Q: What does DFT-LDA give for TaPtF6 [C2/m]?
A: The unit cell volume is 214.7 Å³, the number of atoms in the cell is 16 and the volume per atom is 13.42 Å³.

Task: estimate the r2SCAN meta-GGA result for A-type La2O3.
Answer: cell volume V (5 atoms) 81.90 Å³

Task: estimate the r2SCAN meta-GGA result for rutile GeO2.
Answer: cell volume (6 atoms) 56.48 Å³

Q: What does GGA-PBEsol give for Mo9PtTiCu [P4mm]?
A: The conventional cell volume (12 atoms) is 180.8 Å³.

Task: estimate the r2SCAN+rVV10 result for Ca7Cd4Sb4Te5 [P-3m1].
Answer: unit-cell volume 608.8 Å³, number of atoms in the cell 20 and volume per atom 30.44 Å³

Task: estimate the B3LYP result for Sr5Nb4O15 [P-3c1].
Answer: unit-cell volume (48 atoms) 656.2 Å³ and volume per atom 13.67 Å³

Task: estimate the r2SCAN meta-GGA result for Ni4ScP2 [P42/mnm].
Answer: volume of the unit cell (Z = 2) 168.3 Å³

Task: estimate the r2SCAN meta-GGA result for AuK5Cl4 [C2/m].
Answer: unit-cell volume 645.8 Å³, number of formula units Z 2 and volume per atom 32.29 Å³